Calculated properties

Compound & Symmetry & Case & Method & Result & measured \\
\hline
orthorhombic Sc3PtAg2 & Cmmm, orthorhombic & - & r2SCAN & energy above hull 35 meV/atom; cohesive energy 4.55 eV/atom; states at Fermi level 0.66 per eV per atom; unenhanced Sommerfeld coefficient 9.36 mJ/(mol K²); density 7.90 g/cm³; formation energy with spin-orbit coupling -0.632 eV/atom & - \\
MnCo2Al2Ga2 & P-4m2 & - & PBEsol+DMFT & electronic heat capacity coefficient γ 38.885 mJ/(mol K²) & - \\
orthorhombic SrGaBi & Pnma, orthorhombic & - & r²SCAN+rVV10 & energy above hull 71 meV/atom; cohesive energy 3.17 eV/atom; states at Fermi level 0.08 per eV per atom; unenhanced Sommerfeld coefficient 0.57 mJ/(mol K²); density 6.40 g/cm³; formation energy with spin-orbit coupling -0.657 eV/atom & - \\
1T-Ta2CS2 & - & - & r²SCAN+rVV10 & volume at 300 K 16.16 Å³/atom; density at 300 K 9.00 g/cm³; static bulk modulus 57 GPa; bulk modulus at 0 K 54 GPa; bulk modulus at 300 K 52 GPa; heat capacity at constant pressure at 300 K 104.0 J/(mol K) & - \\
InGa2NAs2 & Cm & - & PBEsol & lowest optical phonon at the zone centre (negative if imaginary) 53.94 cm⁻¹; mean linear thermal expansion coefficient at 300 K 6.372 10⁻⁶/K; mean Grüneisen parameter at 300 K 0.823; heat capacity at constant pressure at 300 K 135.42 J/(mol K); entropy at 298.15 K 187.44 J/(mol K) & - \\
rhombohedral WNb2Co & R-3m, rhombohedral & - & PBEsol+DMFT & electronic heat capacity coefficient γ 16.180 mJ/(mol K²) & - \\
rhombohedral Fe3Se8 & R-3, rhombohedral & - & r2SCAN & energy above hull 66 meV/atom; cohesive energy 3.31 eV/atom; states at Fermi level 0.35 per eV per atom; unenhanced Sommerfeld coefficient 9.1 mJ/(mol K²); density 5.76 g/cm³ & - \\
In4S3 & Pnnm & - & r²SCAN+rVV10 & isochoric heat capacity (50 K) 71.4 J/(mol K); isochoric heat capacity (100 K) 119.0 J/(mol K); isochoric heat capacity (200 K) 155.4 J/(mol K); isochoric heat capacity (298 K) 165.2 J/(mol K); isochoric heat capacity (600 K) 172.2 J/(mol K); isochoric heat capacity (1000 K) 173.6 J/(mol K) & - \\
tetragonal CdSb2 & I4_122, tetragonal & - & r²SCAN+rVV10 & isochoric heat capacity (50 K) 39.9 J/(mol K); isochoric heat capacity (100 K) 60.9 J/(mol K); isochoric heat capacity (200 K) 70.8 J/(mol K); isochoric heat capacity (298 K) 72.9 J/(mol K); isochoric heat capacity (600 K) 74.4 J/(mol K); isochoric heat capacity (1000 K) 74.7 J/(mol K) & - \\
B3 AlAs & - & - & a learned potential, quasi-harmonic to first order, at constant pressure, without any electrons' part, on a structure that the potential relaxed and DFT didn't & heat capacity at constant pressure at 300 K by a learned potential 43.8 J/(mol K) & heat capacity 10.95 cal/(mol K) (298 K) \\
tetragonal Ta2Ru4CuGe & P4/mmm, tetragonal & element: Ge & r²SCAN, harmonic, at constant volume & harmonic heat capacity at 298 K by r2SCAN 188.0 J/(mol K) & - \\
monoclinic Pd2AuGaO5 & P2_1/m, monoclinic & - & PET-MAD, harmonic, at constant volume, on a structure that the potential relaxed and DFT didn't & harmonic heat capacity at 298 K by a learned potential 170.1 J/(mol K) & - \\
TiIn & P4/mmm & - & r2SCAN & energy above hull 0.0 meV/atom; cohesive energy 3.80 eV/atom; states at Fermi level 0.38 per eV per atom; unenhanced Sommerfeld coefficient 1.78 mJ/(mol K²); density 6.98 g/cm³ & - \\
Nb3Au2 & I4/mmm & - & r2SCAN & heat capacity at constant pressure at 300 K 123.5 J/(mol K); specific heat at 300 K 0.184 J/(g K); electrons part of heat capacity 2.0 J/(mol K) & - \\
cubic Ni3Ga7 & Im-3m, cubic & - & r2SCAN & volume at 300 K 14.83 Å³/atom; density at 300 K 7.44 g/cm³; static bulk modulus 117 GPa; bulk modulus at 0 K 115 GPa; bulk modulus at 300 K 111 GPa; heat capacity at constant pressure at 300 K 244 J/(mol K) & - \\
rhombohedral Y2FeIr3 & R-3m, rhombohedral & - & r2SCAN & energy above hull 0.0 meV/atom; cohesive energy 6.49 eV/atom; states at Fermi level 0.49 per eV per atom; unenhanced Sommerfeld coefficient 6.96 mJ/(mol K²); density 12.81 g/cm³; formation energy with spin-orbit coupling -0.773 eV/atom & - \\
UFe2Ge2 & I4/mmm & - & r2SCAN & vibrational entropy (50 K) 26.5 J/(mol K); vibrational entropy (100 K) 69.0 J/(mol K); vibrational entropy (200 K) 136.5 J/(mol K); vibrational entropy (298 K) 182.0 J/(mol K); vibrational entropy (600 K) 266.5 J/(mol K); vibrational entropy (1000 K) 329.5 J/(mol K) & - \\
monoclinic Fe16SiC4 & C2/m, monoclinic & - & r2SCAN & energy above hull 103 meV/atom; cohesive energy 5.18 eV/atom; states at Fermi level 0.51 per eV per atom; unenhanced Sommerfeld coefficient 25.2 mJ/(mol K²); density 7.47 g/cm³ & - \\
monoclinic Sc2AlN & C2/c, monoclinic & - & r2SCAN & energy above hull 116 meV/atom; cohesive energy 5.35 eV/atom; states at Fermi level 0.33 per eV per atom; unenhanced Sommerfeld coefficient 3.16 mJ/(mol K²); density 3.37 g/cm³ & - \\
hexagonal Cs3Er2I9 & P6_3/mmc, hexagonal & - & r²SCAN+rVV10 & vibrational entropy (50 K) 246 J/(mol K); vibrational entropy (100 K) 448 J/(mol K); vibrational entropy (200 K) 676 J/(mol K); vibrational entropy (298 K) 813 J/(mol K); vibrational entropy (600 K) 1056 J/(mol K); vibrational entropy (1000 K) 1233 J/(mol K) & - \\
tetragonal GaAlPBi & P-4m2, tetragonal & - & r2SCAN & lowest optical phonon at the zone centre (negative if imaginary) 44.68 cm⁻¹; mean linear thermal expansion coefficient at 300 K 6.066 10⁻⁶/K; mean Grüneisen parameter at 300 K 0.757; heat capacity at constant pressure at 300 K 91.00 J/(mol K); entropy at 298.15 K 128.68 J/(mol K) & - \\
orthorhombic Cs2Pd3Te4 & Fmmm, orthorhombic & - & r²SCAN+rVV10 & isochoric heat capacity (50 K) 122.4 J/(mol K); isochoric heat capacity (100 K) 181.8 J/(mol K); isochoric heat capacity (200 K) 211.5 J/(mol K); isochoric heat capacity (298 K) 218.7 J/(mol K); isochoric heat capacity (600 K) 223.2 J/(mol K); isochoric heat capacity (1000 K) 224.1 J/(mol K) & - \\
orthorhombic Pd6GaAl5 & Immm, orthorhombic & - & r2SCAN & energy above hull 45 meV/atom; cohesive energy 4.62 eV/atom; states at Fermi level 0.30 per eV per atom; unenhanced Sommerfeld coefficient 8.5 mJ/(mol K²); density 8.19 g/cm³ & - \\
Zr3GeO & Cmcm & - & a learned potential, harmonic, at constant volume, without any electrons' part, on a structure that the potential relaxed and DFT didn't & harmonic heat capacity at 298 K by a learned potential 112.0 J/(mol K) & - \\
monoclinic SrNiPtGe & P2/m, monoclinic & 1/1 SL & PBEsol+DMFT & electronic heat capacity coefficient γ 6.212 mJ/(mol K²) & - \\
orthorhombic LaRuGeSi2 & Fmm2, orthorhombic & - & PBEsol+DMFT & electronic heat capacity coefficient γ 4.550 mJ/(mol K²) & - \\
Ni3Zn & Pm-3m & - & PBEsol+DMFT & electronic heat capacity coefficient γ 35.784 mJ/(mol K²) & - \\
Hf2Cu5Zn5 & Pmmm & - & r2SCAN & energy above hull 28 meV/atom; cohesive energy 3.47 eV/atom; states at Fermi level 0.30 per eV per atom; unenhanced Sommerfeld coefficient 8.4 mJ/(mol K²); density 9.80 g/cm³; formation energy with spin-orbit coupling -0.169 eV/atom & - \\
orthorhombic Y7Pd2S2 & Imm2, orthorhombic & - & r2SCAN & energy above hull 79 meV/atom; cohesive energy 5.01 eV/atom; states at Fermi level 0.75 per eV per atom; unenhanced Sommerfeld coefficient 19.5 mJ/(mol K²); density 5.49 g/cm³ & - \\
rhombohedral Ca2SbS & R-3m, rhombohedral & - & r²SCAN+rVV10 & energy above hull 108 meV/atom; cohesive energy 4.25 eV/atom; states at Fermi level 0.37 per eV per atom; unenhanced Sommerfeld coefficient 3.48 mJ/(mol K²); density 3.64 g/cm³; formation energy with spin-orbit coupling -1.682 eV/atom & - \\
Au3In2 with Pt on 6 of 12 Au sites & - & - & r2SCAN & volume change on forming from the elements -1.71 %; heat of formation -0.391 eV/atom; energy above competing phases 0.028 eV/atom & - \\
Ca2IrPd3As4 & P-4m2 & - & r2SCAN & energy above hull 117 meV/atom; cohesive energy 4.22 eV/atom; states at Fermi level 0.46 per eV per atom; unenhanced Sommerfeld coefficient 10.9 mJ/(mol K²); density 7.87 g/cm³; formation energy with spin-orbit coupling -0.714 eV/atom & - \\